DFT results

formula & space group & system & functional & result & lab value \\
\hline
TaMoW2 & Fm-3m & - & PBEsol+DMFT & electronic heat capacity coefficient 4.400 mJ/(mol K²) & - \\
Hf$_3$Ru$_3$GeSi$_2$ & No. 189 & - & PBEsol+DMFT & electronic heat capacity coefficient 9.207 mJ/(mol K²) & - \\
Zr$_3$MoRh$_2$ & No. 123 & - & r²SCAN & E$_{hull}$ 20 meV per atom; cohesive energy (E$_{coh}$) 6.19 eV/atom; Fermi-level density of states 0.63 per eV per atom; band value of the electronic specific heat coefficient 8.88 mJ/(mol K²); density 8.87 g/cm³ & - \\
La$_{11}$Ru$_3$C$_{18}$ & No. 148 & - & r²SCAN & E$_{hull}$ 0.0 meV per atom; cohesive energy (E$_{coh}$) 6.60 eV/atom; Fermi-level density of states 0.34 per eV per atom; band value of the electronic specific heat coefficient 25.6 mJ/(mol K²); density 6.08 g/cm³ & - \\
ruthenium (Ru) & - & -1.6% (0001) biaxial strain & PBEsol+DMFT & electronic heat capacity coefficient 2.150 mJ/(mol K²) & unstrained Ru (A3, P63/mmc): Sommerfeld coefficient 2.8 mJ/(mol K²) \\
Sc2ZrCoCu2Al3 & Amm2 & (010) surface, 5.7 Å film & PBEsol+DMFT & electronic heat capacity coefficient 18.837 mJ/(mol K²) & - \\
cadmium sulphate (CdSO4) & No. 63 & - & r²SCAN & phonon entropy at 50 K 13.8 J/(mol K); phonon entropy at 100 K 40.8 J/(mol K); phonon entropy at 200 K 87.0 J/(mol K); phonon entropy at 298 K 123.0 J/(mol K); phonon entropy at 600 K 204.0 J/(mol K); phonon entropy at 1000 K 273.0 J/(mol K) & CdSO4 (orthorhombic, Pmn21): standard entropy 123 J/(mol K) (298 K) \\
Sc2Co2Ge2C & C2/m & - & r²SCAN & E$_{hull}$ 28 meV per atom; cohesive energy (E$_{coh}$) 5.26 eV/atom; Fermi-level density of states 0.54 per eV per atom; band value of the electronic specific heat coefficient 8.89 mJ/(mol K²); density 6.09 g/cm³ & - \\